Simulation summary

1. In₉B in Pmmn, orthorhombic: r2SCAN mass density 7.07 g/cm^3, cohesive energy 2.73 eV per atom, DOS at the Fermi level 0.38 per eV per atom
2. Zr₂CoCuSn₂ in P4̄m2, tetragonal: r2SCAN mass density 7.75 g/cm^3, ΔE vs. competing phases -79 meV per atom, cohesive energy 4.95 eV per atom
3. SrZnAl2S5 in Pna21: r2SCAN mass density 2.77 g/cm^3, cohesive energy 4.25 eV per atom
4. HfAg₂ in P6/mmm, hexagonal: r2SCAN mass density 11.91 g/cm^3, average nearest-neighbor distance ⟨dNN⟩ 2.766 Å, lattice parameter a 4.728 Å, c 2.839 Å, average Ag-site bond length (3 nearest neighbors) 2.730 Å
5. BaGaSi₅ in Pnma, orthorhombic: r2SCAN mass density 4.00 g/cm^3, cohesive energy 4.21 eV per atom, DOS at the Fermi level 0.153 per eV per atom
6. a-Se₇₅Te₉Ge₈Si₈: r²SCAN+rVV10 (remark: a learned potential made the glass) ρ 4.208 g/cm^3, modulus of elasticity 14.102 GPa, mean number of nearest neighbours 2.347, bond length averaged over all bonds 2.386 Å, per-atom formation energy -0.102 eV per atom
7. Ag2HgSiSe2Te2 in Cm, Cm order with 50% unlike pairs: r2SCAN mass density 6.215 g/cm^3, average nearest-neighbor distance ⟨dNN⟩ 2.500 Å, lattice parameter a 12.26 Å, b-axis length 8.659 Å, c 8.633 Å, β angle of the conventional unit cell 90.02 °
8. Li7O2 in P-3m1: r2SCAN mass density 1.19 g/cm^3, ΔE vs. competing phases 14 meV per atom, cohesive energy 3.17 eV per atom, DOS at the Fermi level 0.16 per eV per atom
9. ordered AlTe₀.₅S₂.₅ in R3̄m, rhombohedral: r²SCAN+rVV10 mass density 3.42 g/cm^3, ΔE vs. competing phases 121 meV per atom, cohesive energy 3.84 eV per atom
10. Cu₄NbPSe₃ in R3m, rhombohedral: r2SCAN mass density 5.82 g/cm^3, ΔE vs. competing phases 91 meV per atom, cohesive energy 4.07 eV per atom
11. AgMn4O8 in P2/m: r2SCAN mass density 5.53 g/cm^3, ΔE vs. competing phases 9 meV per atom, cohesive energy 4.81 eV per atom
12. a-Te₇₄As₂₆: r²SCAN+rVV10 ρ 5.498 g/cm^3, modulus of elasticity 18.894 GPa, mean number of nearest neighbours 2.367, bond length averaged over all bonds 2.715 Å, per-atom formation energy 0.119 eV per atom
13. tolbachite (copper(II) chloride) in C2/m, monoclinic: r2SCAN mass density 3.25 g/cm^3, ΔE vs. competing phases -152 meV per atom, cohesive energy 2.92 eV per atom [lab value: density = 3.42 g/cm³ (tolbachite, X-ray), cohesive energy = 192.4 kcal/mol (298 K)]
14. Y6NiRh in Pmc21: r2SCAN mass density 5.34 g/cm^3
15. Y₂Au₃Al₄Ge in P4̄m2, tetragonal: r2SCAN mass density 8.13 g/cm^3
16. SrScO(BO₃) in Pnma, orthorhombic: r2SCAN mass density 3.93 g/cm^3, ΔE vs. competing phases 31 meV per atom, cohesive energy 6.65 eV per atom